DFT results

With r²SCAN+rVV10, we obtain for monoclinic Rb2NaInI4 in P2/m a unit-cell volume of 342.6 Å³ and a number of atoms in the cell of 8.

Calculations on Cs3Fe2Cl7F2 in C2 with r²SCAN+U+rVV10 yield a volume of the unit cell (28 atoms) of 751.2 Å³.

With PBE+D3, we obtain for orthorhombic SrMgSnSe4 in Fdd2 a unit cell volume of 6301 Å³ and a number of formula units Z of 32.

Calculations on trigonal FrTl3Cl8 in P-3m1 with r²SCAN+rVV10 yield a unit cell volume (12 atoms) of 518.4 Å³ and a volume per atom of 43.20 Å³.

Calculations on wurtzite GaSb with PBE yield a cell volume V (Z = 2) of 119.9 Å³.

Calculations on tetragonal Fe4Ga3Ge in P4/mmm with PBEsol yield a unit cell volume (Z = 1) of 92.57 Å³.

Calculations on RbTaF6 in Fm-3m with PBEsol yield a cell volume of 835.3 Å³ and a number of formula units Z of 4.

With PET-OMAD-S (machine-learned potential), we obtain for tetragonal Sb3AlP4 in P-4m2 a cell volume V of 202.1 Å³ and a number of formula units Z of 1.

Calculations on tetragonal LaMg9Pd2 in I41/amd with r2SCAN yield a cell volume of 1039 Å³ and a number of atoms in the cell of 48.

Calculations on TiMo3N4 in C2/m with PET-OMAD-S (machine-learned potential) yield a unit cell volume (16 atoms) of 155.3 Å³.

With MACE-MPA-0 (machine-learned potential), we obtain for tetragonal ordered Cd0.25Zn0.75O in I-42m a unit cell volume (16 atoms) of 214.7 Å³.

With r²SCAN+D3(BJ), we obtain for tetragonal CdAgPO4 in I-4 a unit cell volume of 216.6 Å³, a number of atoms in the cell of 14 and a volume per atom of 15.47 Å³.

Calculations on hexagonal InNbC2 in P63mc with PBEsol yield a unit-cell volume of 122.0 Å³, a number of atoms in the cell of 8 and a volume per atom of 15.25 Å³.

Calculations on monoclinic PbGeN6Br2 in Pm with r2SCAN yield a cell volume V (Z = 1) of 180.9 Å³ and a volume per atom of 18.09 Å³.

Calculations on Mo3Ni in Pm-3m with PET-OMat-S (machine-learned potential) yield a unit cell volume of 57.83 Å³ and a number of formula units Z of 1.

Calculations on monoclinic KTeCl5 in Cc with r2SCAN yield a unit cell volume of 877.2 Å³ and a number of atoms in the cell of 28.

Calculations on monoclinic La2BeO4 in P21/c with r2SCAN yield a volume of the conventional unit cell (Z = 4) of 357.0 Å³ and a volume per atom of 12.75 Å³.

With CHGNet 0.3.0+D3(BJ) (machine-learned potential), we obtain for monoclinic WMo2S6 in Cm a cell volume of 314.0 Å³ and a number of formula units Z of 2.

Calculations on cubic RuNi2Ge in Fm-3m with PBE yield a unit-cell volume (16 atoms) of 200.1 Å³ and a volume per atom of 12.51 Å³.

Calculations on tetragonal Ca2ScO3F in P4/nmm with SevenNet-l3i5 (machine-learned potential) yield a unit cell volume of 199.0 Å³, a number of atoms in the cell of 14 and a volume per atom of 14.21 Å³.

Calculations on tetragonal PbSnSSe in P4/mmm with PBEsol yield a cell volume V (Z = 1) of 103.9 Å³.

Calculations on cubic Hf4Ni7PdSn4 in P-43m with HSE06 yield a cell volume V (16 atoms) of 247.4 Å³.

With PBEsol, we obtain for trigonal TiWAl10 in P312 a cell volume V of 186.4 Å³, a number of formula units Z of 1 and a volume per atom of 15.53 Å³.

With HSE06, we obtain for cubic Au2Pb in Fm-3m a volume of the conventional unit cell of 295.2 Å³, a number of formula units Z of 4 and a volume per atom of 24.60 Å³.

With PET-OMat-S+D3(BJ) (machine-learned potential), we obtain for rhombohedral Cu3NbSe3Te in R3m a volume of the unit cell (hexagonal axes, 24 atoms) of 530.3 Å³.

With r²SCAN+U+rVV10, we obtain for tetragonal K2NiBr5 in P4/mmm a unit cell volume of 247.0 Å³, a number of formula units Z of 1 and a volume per atom of 30.87 Å³.

Calculations on Na3LiMo2O8·6H2O in R3c with r2SCAN yield a conventional cell volume (hexagonal axes, Z = 6) of 2008 Å³.

With r2SCAN, we obtain for trigonal Rb2Sr4PbBi2 in P-3m1 a unit cell volume (9 atoms) of 421.4 Å³ and a volume per atom of 46.82 Å³.

Calculations on tetragonal LuHSe in P4/nmm with r²SCAN+rVV10 yield a volume of the conventional unit cell of 93.42 Å³, a number of atoms in the cell of 6 and a volume per atom of 15.57 Å³.

Calculations on monoclinic FePSe3 in C2/m with rev-vdW-DF2 yield a unit cell volume (20 atoms) of 397.6 Å³.

Calculations on AlB2-type ScB2 in P6/mmm with revPBE yield a cell volume V of 30.60 Å³ and a number of atoms in the cell of 3.

Calculations on In7Sb24AsS48 in Cm with HSE06+D3 yield a cell volume V (160 atoms) of 3896 Å³.